Al3O4 in P-3
functional: r2SCAN
volume of the conventional unit cell: 564.5 Å³
number of atoms in the cell: 63
volume per atom: 8.960 Å³

scandium zirconium nitride (Sc₂Zr₃N₄) in P3̄m1, No. 164
functional: r2SCAN
unit cell volume: 118.3 Å³
number of formula units Z: 1
volume per atom: 13.14 Å³

witherite (BaCO₃)
functional: PBE0
cell volume: 308.2 Å³
number of atoms in the cell: 20

Ni3Pb2S2 in R-3m
functional: SevenNet-l3i5 (machine-learned potential)
unit cell volume (hexagonal axes, 21 atoms): 383.2 Å³
volume per atom: 18.25 Å³